Computed values

When Ba2SrAl3Si3H3 (R3, No. 146) is calculated with DFT-PBEsol, the unit cell volume (hexagonal axes, 36 atoms) is 709.9 Å³ and the volume per atom is 19.72 Å³.
We ran DFT-r2SCAN on WNbCSn (P-3m1) and found that its unit cell volume (8 atoms) is 122.4 Å³.
We ran DFT-PBEsol on Lu5Sc3C6 (P1) and found that its unit cell volume is 201.3 Å³ and its number of formula units Z is 1.
When TaCrSiC3 (P3m1, No. 156) is calculated with DFT-PBEsol, the unit cell volume (Z = 1) is 69.32 Å³.